formula & symmetry & theory & result \\
\hline
Cr1 Np3 Se8 Tl3 & R-3m & r2SCAN+rVV10 & energy above hull (E$_{hull}$) 56 meV/atom; cohesion energy 4.34 eV/atom; electronic DOS g(E$_F$) 0.17 per eV per atom; unrenormalized Sommerfeld coefficient γ$_0$ 6.0 mJ/(mol K²); D$_{calc}$ 7.44 g/cc; E$_{form}$ (SOC) -1.144 eV/atom \\
AuCu3-type ScIn$_3$ & - & r2SCAN meta-GGA & energy above hull (E$_{hull}$) 0.0 meV/atom; cohesion energy 3.20 eV/atom; electronic DOS g(E$_F$) 0.52 per eV per atom; unrenormalized Sommerfeld coefficient γ$_0$ 4.88 mJ/(mol K²); D$_{calc}$ 7.14 g/cc \\